DFT results

[r²SCAN+rVV10] CdPd2Te3 (P-3m1): G-modulus = 23 GPa, Young's modulus (Y) = 60 GPa
[r²SCAN+rVV10] Ba3(BO3)P (P6_3/mmc): G-modulus = 31 GPa, Young's modulus (Y) = 77 GPa
[r2SCAN meta-GGA] Au3In2Sn4 (P3m1): G-modulus = 11.4 GPa, Young's modulus (Y) = 32.4 GPa
[r2SCAN meta-GGA] Na2HgS2 (C2/m): G-modulus = 8.5 GPa, Young's modulus (Y) = 22 GPa
[r2SCAN meta-GGA] Re5Os2B4 (R3m): G-modulus = 229 GPa, Young's modulus (Y) = 571 GPa
[DFT (PBE)] BeCrBO4 (C2/m): G-modulus = 139.6 GPa, Young's modulus (Y) = 344 GPa
[r2SCAN meta-GGA] Li3Ga14 (R3m): G-modulus = 29 GPa, Young's modulus (Y) = 73 GPa
[r2SCAN meta-GGA] LuTiSn (I4/mmm): G-modulus = 44.9 GPa, Young's modulus (Y) = 114 GPa